First-principles data

crystal	symmetry	case	functional	remark	absolute Seebeck coefficient S(T = 600 K) at doping level N = 1e+18 cm⁻³ [μV/K]	absolute Seebeck coefficient S(T = 600 K) at doping level N = 1e+19 cm⁻³ [μV/K]	absolute Seebeck coefficient S(T = 600 K) at doping level N = 1e+20 cm⁻³ [μV/K]	absolute Seebeck coefficient S(T = 600 K) at doping level N = 1e+21 cm⁻³ [μV/K]
strontium zinc oxide	Pna2₁	hole carriers	HSE06+SOC	The holes are so heavy that they may hop rather than move in bands, which the calculation assumes	863	665	466	268
ZrRu₃C	Pm-3m	hole carriers	HSE06+SOC	-	0	0	0	1